First-principles data

formula & symmetry & method & acoustic-phonon contribution to the hole resistivity, to the nearest 5% [%] & hole momentum relaxation time [fs] & hole mobility μ$_h$ along the tetragonal, trigonal or hexagonal c axis [cm²/(V s)] & hole mobility μ$_h$ along the most favorable axis, calculated with full matrix elements [cm²/(V s)] & p-type Seebeck coefficient magnitude predicted by that model for 10¹⁸ carriers/cm³ [μV K⁻¹] & hole density-of-states effective mass (HSE06 bands) [m₀] \\
\hline
ordered MgSn$_{0.5}$Si$_{0.5}$N$_2$ & I$\bar{4}$2m, #121 & PBEsol, with HSE06's band energies & 30 & 19 & 0.0 & 35 & 590 & 4.17 \\